Simulation summary

At the r2SCAN+rVV10 level, Er$_2$TbCs$_3$S$_6$ [C2/m] (remark: 4f levels left out) shows a distance to the convex hull of 3 meV per atom and a crystal density of 5.31 g cm⁻³.
According to r2SCAN+rVV10, Rb2KIrCl6 [P-3m1] has a distance to the convex hull of 27 meV per atom, an E$_{coh}$ of 3.50 eV/atom, a crystal density of 3.25 g cm⁻³ and a formation energy E$_f$ calculated with spin–orbit coupling (SOC) of -1.704 eV/atom.
At the r2SCAN level, KH$_2$F$_3$ [C2/c] shows a distance to the convex hull of 10 meV per atom, an E$_{coh}$ of 3.55 eV/atom and a crystal density of 2.26 g cm⁻³. Experimentally, KH2F3 (phase not stated) has a density of 2.06 g/cm³.
At the r2SCAN level, CoSi [Pnma] shows a distance to the convex hull of 53 meV per atom, an E$_{coh}$ of 5.12 eV/atom and a crystal density of 6.29 g cm⁻³. When CoSi (B20, P213) is measured, the density is 6.5 g/cm³.
At the r2SCAN level, Al$_2$GeO$_4$ [Ama2] shows a distance to the convex hull of 139 meV per atom, an E$_{coh}$ of 5.82 eV/atom and a crystal density of 3.29 g cm⁻³.
According to r2SCAN, K$_2$ThB$_2$O$_6$ [R$\bar{3}$m] has a distance to the convex hull of 34 meV per atom, an E$_{coh}$ of 6.27 eV/atom, a crystal density of 4.39 g cm⁻³ and a formation energy E$_f$ calculated with spin–orbit coupling (SOC) of -2.905 eV/atom.
According to r2SCAN+rVV10, C$_{13}$H$_{18}$N$_2$O$_3$Sn [P$\bar{1}$] has a distance to the convex hull of 219 meV per atom, an E$_{coh}$ of 4.62 eV/atom, a crystal density of 1.87 g cm⁻³ and a formation energy E$_f$ calculated with spin–orbit coupling (SOC) of -0.193 eV/atom.
At the r2SCAN level, Sc$_4$CAs [C2/c] shows a distance to the convex hull of 93 meV per atom, an E$_{coh}$ of 5.19 eV/atom and a crystal density of 3.82 g cm⁻³.
At the r2SCAN+U level, Cu$_3$V$_2$F$_{12}$·12H$_2$O [P$\bar{1}$] shows a distance to the convex hull of 0.0 meV per atom and a crystal density of 2.70 g cm⁻³.
At the r2SCAN level, TaLi$_6$CsO$_6$ [R$\bar{3}$m] shows a distance to the convex hull of 8 meV per atom, an E$_{coh}$ of 4.86 eV/atom, a crystal density of 5.10 g cm⁻³ and a formation energy E$_f$ calculated with spin–orbit coupling (SOC) of -2.345 eV/atom.
According to r2SCAN, MnK$_3$O$_3$Se [R3c] has a distance to the convex hull of 23 meV per atom, an E$_{coh}$ of 3.82 eV/atom and a crystal density of 2.83 g cm⁻³.
According to r2SCAN, CrLa$_3$S$_6$ [Pnnm] has a distance to the convex hull of 23 meV per atom, an E$_{coh}$ of 5.44 eV/atom and a crystal density of 4.84 g cm⁻³.